MnIr₂Au in Pmm2 | PBEsol (remark: not the ground state) | net magnetic moment 3.17 μB/formula unit
EuPt2(SO4)4 in C2/m | r2SCAN | net magnetic moment 5.00 μB/formula unit
ScCCl in C2/m | r2SCAN+rVV10 | net magnetic moment 0.00 μB/formula unit
RbLaNb2O7 in Imma | r2SCAN | net magnetic moment 0.00 μB/formula unit
KOCN in Ima2 | r2SCAN | net magnetic moment 0.00 μB/formula unit
NiCo in P2/m | BEEF-vdW (remark: another spin order may be lower) | net magnetic moment 2.30 μB/formula unit
Ti₂TeSe in P2₁/c | r2SCAN | net magnetic moment 0.00 μB/formula unit
CaIrPb in Pnma | r2SCAN | net magnetic moment 0.00 μB/formula unit
NaSmSe₂ in R3̄m | PBEsol (remark: other calculations of this phase find no net moment) | net magnetic moment 5.00 μB/formula unit
Fe₅B₂Si in I4/mcm | r2SCAN | net magnetic moment 10.69 μB/formula unit
Sr2RuNbO6 in P4/mmm | PBEsol | net magnetic moment 1.1 μB/formula unit
K3Ta2TcO8F in Cmmm | r2SCAN | net magnetic moment 0.00 μB/formula unit
AgZnBSe₃ in C222₁ | r2SCAN+rVV10 | net magnetic moment 0.00 μB/formula unit
InNiBr₃ in Pnma | PBEsol (remark: another spin order may be lower) | net magnetic moment 1.95 μB/formula unit
TiFe₃Al₂ in P4/mmm | r2SCAN (remark: another spin order may be lower) | net magnetic moment 2.21 μB/formula unit
LaRh₃B₂ in P6/mmm | r2SCAN | net magnetic moment 0.00 μB/formula unit